DFT results

DFT-r2SCAN predicts that Al$_3$GaBP$_5$ (space group R3m) (under biaxial strain of -1% in the (10-10) plane) has an atomic volume of 18.5 Å3/atom.
r2SCAN0 predicts that ZrCa$_6$O$_8$ (space group Fm-3m) has a theoretical minimum direct band gap of 6.91 eV, a calculated density of 3.55 g/cm^3 and a formation energy ΔE$_{cp}$ relative to the most competing phases of 16 meV per atom.
MACE-MPA-0 (machine-learned potential) predicts that Co6Cu (space group C2/m) has a bulk elastic modulus of 191 GPa.
r2SCAN+rVV10 predicts that C$_7$H$_8$Cu$_2$N$_{16}$ (space group P-1) has a magnetic moment per atom of 0.00 μ_B/atom.
Boltzmann equation in the hybrid HSE06 predicts that HfCuKSe$_3$ (space group Cmcm) (temperature: 300) has an average lattice thermal conductivity at 300 K (HSE06) of 1.6 W m⁻¹ K⁻¹, a HSE06-BTE phonon thermal conductivity at 300 K, minimised over all directions of 0.45 W m⁻¹ K⁻¹, a κ$_L$ anisotropy (max/min) at 300 K from the HSE06 phonon BTE of 5.22, a mode-averaged relative phonon linewidth ⟨Γ/ω⟩ (HSE06 + BTE, 300 K) of 3.97 % and a fractional contribution of the wave-like channel to κ$_{ph}$ at T = 300 K (BTE, HSE06 force constants) of 10.23 %.
r2SCAN+rVV10 predicts that C$_4$H$_9$CdCl$_3$N$_2$O (space group P2$_1$/c) has a 2p-projected electron count per C site in the occupied bands of 2.7, an occupied C 2p band center relative to the valence band maximum of -4.87 eV, a 2p-projected electron count per O site in the occupied bands of 5.0, an occupied O 2p band center relative to the valence band maximum of -4.69 eV, a 3p-projected electron count per Cl site in the occupied bands of 5.7 and an occupied Cl 3p band center relative to the valence band maximum of -1.31 eV.
strained cells' levels (r2SCAN, without spin-orbit coupling) predicts that ZnCu$_2$SiTe$_2$Se$_2$ (space group Fmm2) has a conduction-band deformation potential of 4.0 eV.
r2SCAN+rVV10 predicts that C2/m BiSe2(100) on I41/a BaWO4(001) has an ideal work of separation of 0.396 J/m^2, a d$_{min}$ (film–substrate) of 2.46 Å and an interfacial dipole of 0.696 eV.
DFT-r2SCAN predicts that Y at infinite dilution in face-centered cubic Au (remark: it replaces Au) has a heat of solution with respect to the pure elemental solute of -2.63 eV, a solution energy E$_{sol}$ at solute saturation of 0.51 eV, a volume difference relative to the pure host of 8.5 Å³ per solute atom and a strongest impurity–vacancy binding energy (vacancy on a neighbouring site) of 0.02 eV.
WC gives WMnBaO$_6$ (space group P312) (ε = +2% along [11-20], all other strain components zero) a magnetic moment per atom of 0.33 μ_B/atom.
DFT-r2SCAN predicts that orthorhombic Fe5TcHf6 (space group Immm) has a calculated density of 12.85 g/cm^3, a formation energy ΔE$_{cp}$ relative to the most competing phases of 62 meV per atom, a cohesion energy of 5.84 eV/atom and a total density of states (TDOS) at E$_F$ of 0.22 per eV per atom.
DFT-r2SCAN predicts that AlBa$_5$ (space group C2/m) (remark: metallic, and in good metals electrons carry most of the heat) has a Pugh ratio (K/G) of 1.44, a longitudinal acoustic velocity of 2.35 km s⁻¹, a v$_t$ of 1.41 km s⁻¹, an average sound velocity of 1.56 km s⁻¹, a T$_{Debye}$ of 121 K and a lower limit of lattice thermal conductivity of 0.20 W m⁻¹ K⁻¹.
DFT-r2SCAN predicts that GaZn$_2$Cu$_3$ (space group Cmmm) has a color coordinate L* of 80, a redness (a*) of 2, a b* value of -2 and a metric chroma C*$_{ab}$ of 2.
DFT-r2SCAN predicts that MgTa2O6 (space group Pmn21) has a √⟨u²⟩ per Cartesian component for Mg at 298 K of 0.084 Å, a √⟨u²⟩ per Cartesian component for Ta at 298 K of 0.060 Å and a √⟨u²⟩ per Cartesian component for O at 298 K of 0.076 Å.
DFT-HSE06 gives MgHg2S3 (space group Cmc21) a theoretical energy band gap of 1.72 eV.
DFT-r2SCAN gives Pd$_6$MgY (space group P4/mmm) a 4d-projected electron count per Y site in the occupied bands of 2.0, an occupied Y 4d band centre relative to E$_F$ of -2.76 eV, a 4d-projected electron count per Pd site in the occupied bands of 9.4 and an occupied Pd 4d band centre relative to E$_F$ of -2.51 eV.
Measurements on HgS (P3121) find a band gap of 2.1 eV (red form). HSEsol predicts that HgS (space group P4$_2$/mnm) has a theoretical energy band gap of 0.41 eV.
DFT-r2SCAN predicts that Cu$_2$IrLa$_4$Si$_3$HCl (space group R3m) has a calculated density of 6.56 g/cm^3, a cohesion energy of 5.04 eV/atom and a total density of states (TDOS) at E$_F$ of 0.479 per eV per atom.
DFT-r2SCAN gives GaIn$_4$Ba$_2$Ge$_3$ (space group P-4m2) an imaginary part of the dielectric constant due to interband transitions at 0.5 eV of 40, an imaginary part of the dielectric constant due to interband transitions at 0.75 eV of 29, an imaginary part of the dielectric constant due to interband transitions at 1 eV of 27, an imaginary part of the dielectric constant due to interband transitions at 1.25 eV of 23, an imaginary part of the dielectric constant due to interband transitions at 1.5 eV of 23 and an imaginary part of the dielectric constant due to interband transitions at 2 eV of 24.
DFT-r2SCAN gives KYC$_2$O$_6$ (space group C2/c) a calculated density of 3.17 g/cm^3, a formation energy ΔE$_{cp}$ relative to the most competing phases of -46 meV per atom and a cohesion energy of 6.05 eV/atom.
r2SCAN+rVV10 gives In$_2$HgI$_8$ (space group C2/m) a distance to the convex hull of 40 meV per atom, a cohesion energy of 2.10 eV/atom, a calculated density of 5.22 g/cm^3 and an energy of formation including the spin-orbit interaction of -0.489 eV/atom.
r2SCAN+rVV10 predicts that MnFeS2 (space group P-4m2) has a shear modulus G of 19.6 GPa, an E-modulus of 48.0 GPa, a Poisson's ratio of 0.22, a calculated density of 3.83 g/cm^3, a B of 23.7 GPa and a Ranganathan–Ostoja-Starzewski anisotropy index of 2.9.
DFT-r2SCAN predicts that AlCu$_6$ (space group R-3) has an average Cu Bader charge of -0.20 e and an average Al Bader charge of 1.18 e.
DFT-r2SCAN gives the (0 1 0) surface of In$_2$PdEu (space group Cmcm) (top layer Eu, then 2 In) a surface formation energy of 0.74 J/m^2.
Experimentally, ZnGa2Se4 (I-4) has a band gap of 2.2 eV (defect chalcopyrite, 298 K, approximate). DD-RSH-CAM with spin-orbit coupling predicts that defect chalcopyrite ZnGa2Se4 (space group I-4) has a theoretical energy band gap of 2.88 eV.
r2SCAN with HSE06 band edges gives a vacancy on the boron sublattice in Ba$_3$AlB$_3$O$_9$ (space group R-3) (at the chemical potential limit most favorable to the defect) a formation energy with the Fermi level at midgap of 2.07 eV.
DFT-r2SCAN predicts that Ca$_4$Ge$_5$Si$_2$ (space group P2/m) has a DOS at E$_F$ of 0.37 per eV per atom.
r2SCAN+rVV10 gives the (110) surface of Co2ZnAl3 (space group P4/mmm) (8.1 Å film) a surface formation energy of 1.83 J/m^2.
DFT-r2SCAN predicts that SrAu2Ga2 (space group Fddd) (remark: doubtful) has a unit cell dimension a of 5.934 Å and a unit cell dimension c of 13.70 Å.
DFT-HSE06 predicts that BiSb$_3$S$_6$ (space group P2$_1$/m) has a theoretical minimum direct band gap of 1.83 eV.
DFT-r2SCAN gives the (1 0 1) surface of Co$_2$TiB$_4$ (space group Immm) (top layer B, then Co) a vacuum work function of 5.20 eV.
DFT-PBEsol predicts that ordered Cu$_2$GeSe$_{1.5}$S$_{1.5}$ (space group Pmm2) ((1,1) superlattice) has a formation energy of -0.29 eV/atom.